Within r2SCAN, Ir3Zn2Si (Cmmm) is found to have a unscreened plasma energy of free electrons of 5.97 eV, a least unscreened plasma energy over polarisations of 5.83 eV, a lowest plasmon of 20.84 eV, a sunlight absorbed by an opaque piece of 45 %, a daylight through a 10 nm film of 30 % and a width of hyperbolic range of 0.00 eV.

Sc₂Zn₁₅Ga₂ (R3̄m) was studied in r2SCAN, where its unscreened plasma energy of free electrons equals 4.36 eV, its least unscreened plasma energy over polarisations equals 4.12 eV, its lowest plasmon equals 12.93 eV, its sunlight absorbed by an opaque piece equals 35 %, its daylight through a 10 nm film equals 12 % and its width of hyperbolic range equals 0.00 eV.

Ba4Pt (Pm-3m) was studied in r2SCAN, where its unscreened plasma energy of free electrons equals 2.56 eV, its lowest plasmon equals 6.20 eV, its plasmonic quality −ε1/ε2 at 633 nm equals 0.53, its sunlight absorbed by an opaque piece equals 49 %, its daylight through a 10 nm film equals 51 % and its mean interband ε2 from 800 to 2500 nm equals 21.

YZrCu (P4/nmm) was studied in r2SCAN, where its unscreened plasma energy of free electrons equals 2.08 eV, its least unscreened plasma energy over polarisations equals 1.72 eV, its lowest plasmon equals 6.59 eV, its plasmonic quality −ε1/ε2 at 633 nm equals 0.29, its sunlight absorbed by an opaque piece equals 45 % and its daylight through a 10 nm film equals 30 %.

Within r2SCAN+rVV10, La2AuAs (Cmcm) is found to have a unscreened plasma energy of free electrons of 2.74 eV, a least unscreened plasma energy over polarisations of 1.11 eV, a lowest plasmon of 11.15 eV, a sunlight absorbed by an opaque piece of 55 %, a daylight through a 10 nm film of 43 % and a width of hyperbolic range of 0.06 eV.

Within r2SCAN, YNbCo₄B₄ (P4/mmm) is found to have a unscreened plasma energy of free electrons of 3.84 eV, a least unscreened plasma energy over polarisations of 3.70 eV, a lowest plasmon of 19.47 eV, a sunlight absorbed by an opaque piece of 44 %, a daylight through a 10 nm film of 25 % and a width of hyperbolic range of 0.00 eV.

CaAgAuSi₂ (I4̄m2) was studied in r2SCAN, where its unscreened plasma energy of free electrons equals 5.57 eV, its least unscreened plasma energy over polarisations equals 5.24 eV, its lowest plasmon equals 14.06 eV, its plasmonic quality −ε1/ε2 at 633 nm equals 0.03, its sunlight absorbed by an opaque piece equals 45 % and its daylight through a 10 nm film equals 43 %.

Within r2SCAN, PtZnGe (F4̄3m) is found to have a unscreened plasma energy of free electrons of 7.90 eV, a lowest plasmon of 15.42 eV, a plasmonic quality −ε1/ε2 at 633 nm of 2.4, a sunlight absorbed by an opaque piece of 25 %, a daylight through a 10 nm film of 54 % and a mean interband ε2 from 800 to 2500 nm of 25.

VWCoIr (Pmmm) was studied in r2SCAN, where its unscreened plasma energy of free electrons equals 5.84 eV, its least unscreened plasma energy over polarisations equals 4.09 eV, its sunlight absorbed by an opaque piece equals 35 %, its daylight through a 10 nm film equals 11 %, its width of hyperbolic range equals 0.00 eV and its mean interband ε2 from 800 to 2500 nm equals 37.

NbPt₆Zn (P4/mmm) was studied in r2SCAN, where its unscreened plasma energy of free electrons equals 3.40 eV, its least unscreened plasma energy over polarisations equals 3.30 eV, its sunlight absorbed by an opaque piece equals 38 %, its daylight through a 10 nm film equals 10 %, its width of hyperbolic range equals 0.00 eV and its mean interband ε2 from 800 to 2500 nm equals 42.

Within r2SCAN, MnIrCuGa (F4̄3m) is found to have a unscreened plasma energy of free electrons of 4.45 eV, a lowest plasmon of 16.00 eV, a sunlight absorbed by an opaque piece of 40 %, a daylight through a 10 nm film of 16 % and a mean interband ε2 from 800 to 2500 nm of 33.

MgPdPt2 (P4/mmm) was studied in r2SCAN, where its unscreened plasma energy of free electrons equals 6.32 eV, its least unscreened plasma energy over polarisations equals 6.06 eV, its plasmonic quality −ε1/ε2 at 633 nm equals 0.49, its sunlight absorbed by an opaque piece equals 30 %, its daylight through a 10 nm film equals 22 % and its mean interband ε2 from 800 to 2500 nm equals 36.

Within r2SCAN, Hf₃PdPt₂ZnIn₂ (Amm2) is found to have a unscreened plasma energy of free electrons of 3.20 eV, a least unscreened plasma energy over polarisations of 0.85 eV, a lowest plasmon of 13.33 eV, a sunlight absorbed by an opaque piece of 46 %, a daylight through a 10 nm film of 18 % and a width of hyperbolic range of 0.55 eV.

Within r2SCAN, CoNiP₆ (C2/m) is found to have a unscreened plasma energy of free electrons of 2.55 eV, a least unscreened plasma energy over polarisations of 2.18 eV, a lowest plasmon of 21.28 eV, a sunlight absorbed by an opaque piece of 56 %, a daylight through a 10 nm film of 23 % and a width of hyperbolic range of 0.00 eV.

Within r2SCAN, Hf₄N (Pm3̄m) is found to have a unscreened plasma energy of free electrons of 4.14 eV, a lowest plasmon of 12.63 eV, a plasmonic quality −ε1/ε2 at 633 nm of 0.03, a sunlight absorbed by an opaque piece of 46 %, a daylight through a 10 nm film of 29 % and a mean interband ε2 from 800 to 2500 nm of 27.

Within r2SCAN, Th2Cu (I4/mcm) is found to have a unscreened plasma energy of free electrons of 4.24 eV, a least unscreened plasma energy over polarisations of 3.82 eV, a lowest plasmon of 13.39 eV, a plasmonic quality −ε1/ε2 at 633 nm of 0.75, a sunlight absorbed by an opaque piece of 24 % and a daylight through a 10 nm film of 13 %.